When Ti3Ta3Al2 [R32] is calculated with r2SCAN, the mean density of states in a window of roughly ±0.2 eV centred on EF is 1.331 states/eV per atom, the Voigt–Reuss–Hill shear modulus is 52.71 GPa, the E_Hill is 141.2 GPa, the elastic tensor component C11 is 215.9 GPa, the elastic tensor component C12 is 110.6 GPa and the elastic tensor component C13 is 119.9 GPa.

When Ta2NbCN2 [P-6m2] is calculated with PBEsol, the mean density of states in a window of roughly ±0.2 eV centred on EF is 0.395 states/eV per atom, the Voigt–Reuss–Hill shear modulus is 217.8 GPa, the E_Hill is 536.6 GPa, the elastic tensor component C11 is 606.9 GPa, the elastic tensor component C12 is 208.2 GPa and the elastic tensor component C13 is 137.3 GPa.

We ran PBEsol+D3(BJ) on Na2ZnGe [F-43m] and found that its mean density of states in a window of roughly ±0.2 eV centred on EF is 0.074 states/eV per atom.

We ran PBEsol on LiHg [Pm-3m] (on the lattice of LiPb) and found that its mean density of states in a window of roughly ±0.2 eV centred on EF is 0.360 states/eV per atom and its Fermi velocity averaged over the Fermi surface is 10.70 10⁵ m/s.

We ran PW91 on a (010)-oriented slab of TiGeSi (about 8 Å thick (on the ordered crystal's own axes)) and found that its mean density of states in a window of roughly ±0.2 eV centred on EF is 0.578 states/eV per atom.

When a (10-10) slab of Ni2In3 [P-3m1] (3.8 Å film) is calculated with PBE, the mean density of states in a window of roughly ±0.2 eV centred on EF is 0.891 states/eV per atom.

We ran PBEsol on MoRu3 [P-6m2] and found that its mean density of states in a window of roughly ±0.2 eV centred on EF is 0.947 states/eV per atom, its Fermi velocity averaged over the Fermi surface is 4.687 10⁵ m/s, its Drude ħω_p (rms average over x, y and z) is 7.062 eV, its in-plane Drude plasma frequency is 7.328 eV, its Drude plasma energy ħω_p along the c axis is 6.498 eV and its direction-averaged ρλ is 5.534 10⁻¹⁶ Ω m².

We ran LDA on beta-tin [I41/amd] (+4.5% biaxial strain in the (001) plane, other dimensions held) and found that its mean density of states in a window of roughly ±0.2 eV centred on EF is 0.536 states/eV per atom and its Fermi velocity averaged over the Fermi surface is 12.09 10⁵ m/s.

When VAl3 [I4/mmm] (on the lattice of NbAl3) is calculated with PBE+SOC, the mean density of states in a window of roughly ±0.2 eV centred on EF is 0.226 states/eV per atom and the Fermi velocity averaged over the Fermi surface is 2.048 10⁵ m/s.

When NiAs-type AuSn is calculated with r2SCAN, the mean density of states in a window of roughly ±0.2 eV centred on EF is 0.307 states/eV per atom and the Fermi velocity averaged over the Fermi surface is 11.86 10⁵ m/s.

We ran PBE on rock salt zirconium nitride (at 8 GPa) and found that its mean density of states in a window of roughly ±0.2 eV centred on EF is 0.323 states/eV per atom and its Fermi velocity averaged over the Fermi surface is 10.47 10⁵ m/s.

When NiAs-type IrSn is calculated with PBE, the mean density of states in a window of roughly ±0.2 eV centred on EF is 0.398 states/eV per atom and the Fermi velocity averaged over the Fermi surface is 7.778 10⁵ m/s.